When KNiF5 (Pna21) is calculated with r2SCAN, harmonic, at constant volume, the CV(298 K) from r2SCAN harmonic phonons is 140.7 J/(mol K).
When MgTe (Fm-3m) (element: Te) is calculated with r2SCAN+rVV10, harmonic, at constant volume, the CV(298 K) from r2SCAN harmonic phonons is 48.0 J/(mol K).
We ran r2SCAN, harmonic, at constant volume on ordered Hf0.2Zr0.8C (I4/mmm) (element: C) and found that its CV(298 K) from r2SCAN harmonic phonons is 37.8 J/(mol K).
We ran r2SCAN+rVV10, harmonic, at constant volume on olivine-type Ca2GeS4 and found that its CV(298 K) from r2SCAN harmonic phonons is 157.5 J/(mol K).